Calculated properties

At the DFT (PBEsol) level, MgCNi3 (space group Pm-3m) (+1% isotropic strain within the (001) plane) shows a ρ0λ along c of 11.60 10⁻¹⁶ Ω m², an E(ε) − E(0) of 2.532 meV atom⁻¹ and an average in-plane stress (tensile positive) of 3.733 GPa.
At the DFT (r2SCAN) level, TiTa2C3 (space group I4/mmm) shows a ρ0λ along c of 8.637 10⁻¹⁶ Ω m².
At the DFT (r2SCAN) level, TaWSi4 (space group P4/mmm) shows a ρ0λ along c of 63.49 10⁻¹⁶ Ω m².
At the DFT (r2SCAN) level, Hf2TiN3 (space group P-3m1) (in the Hf2TiC3 lattice) shows a ρ0λ along c of 10.62 10⁻¹⁶ Ω m².
According to DFT-LDA, hexagonal WC (space group P-6m2) has a ρ0λ along c of 26.96 10⁻¹⁶ Ω m².
According to DFT (r2SCAN), hcp La (space group P6_3/mmc) has a ρ0λ along c of 7.118 10⁻¹⁶ Ω m².
According to DFT (PBEsol), breithauptite (NiSb) (space group P63/mmc) (at 5 GPa) has a ρ0λ along c of 10.39 10⁻¹⁶ Ω m².
At the DFT (PBEsol) level, B11 TiAg shows a ρ0λ along c of 20.15 10⁻¹⁶ Ω m².
According to DFT (r2SCAN), NbWGe4 (space group P4/mmm) (in the VWGe4 lattice) has a ρ0λ along c of 46.66 10⁻¹⁶ Ω m².
According to DFT (PBEsol), NiAl3 (space group P-6m2) has a ρ0λ along c of 9.888 10⁻¹⁶ Ω m².
According to DFT (r2SCAN), ZrV2C3 (space group I4/mmm) (on the lattice of ZrTa2C3) has a ρ0λ along c of 11.32 10⁻¹⁶ Ω m².
According to DFT (r2SCAN), NbGa3 (space group I4/mmm) has a ρ0λ along c of 41.37 10⁻¹⁶ Ω m².
At the DFT (PBEsol) level, IrO2 (space group P4_2/mnm) ((001) in-plane biaxial strain of +2.4%, no out-of-plane cell relaxation) shows a ρ0λ along c of 16.00 10⁻¹⁶ Ω m², an E(ε) − E(0) of 21.83 meV atom⁻¹ and an average in-plane stress (tensile positive) of 13.03 GPa.
According to DFT (PBEsol), Hf2Ge (space group I4/mcm) (+1.5% isotropic strain within the (001) plane) has a ρ0λ along c of 10.36 10⁻¹⁶ Ω m² and an average in-plane stress (tensile positive) of 4.106 GPa.
At the DFT (PBEsol) level, LaRhSi3 (space group I4mm) shows a ρ0λ along c of 19.80 10⁻¹⁶ Ω m².
At the DFT (r2SCAN) level, hcp Mg shows a ρ0λ along c of 9.819 10⁻¹⁶ Ω m².
According to DFT (r2SCAN), alpha-Zr (space group P6_3/mmc) has a ρ0λ along c of 11.95 10⁻¹⁶ Ω m².
At the DFT-LDA level, TaP (space group P-6m2) shows a ρ0λ along c of 36.87 10⁻¹⁶ Ω m².
At the DFT (PBEsol) level, TiZr2N3 (space group P-3m1) shows a ρ0λ along c of 7.187 10⁻¹⁶ Ω m².
According to DFT (PBEsol), CaNi2Si2 (space group I4/mmm) has a ρ0λ along c of 11.17 10⁻¹⁶ Ω m².
At the DFT-LDA level, Be (space group P6_3/mmc) (uniaxial [0001] strain of +2.4%, laterally clamped) shows a ρ0λ along c of 29.26 10⁻¹⁶ Ω m².
At the RPBE level, In (space group I4/mmm) shows a ρ0λ along c of 7.867 10⁻¹⁶ Ω m².
At the DFT (PBEsol) level, Ni3Si (space group Pm-3m) (uniaxial [111] strain of +1.6%, laterally clamped) shows a ρ0λ along c of 25.71 10⁻¹⁶ Ω m², an E(ε) − E(0) of 3.493 meV atom⁻¹ and a uniaxial stress (tension positive) of 6.556 GPa.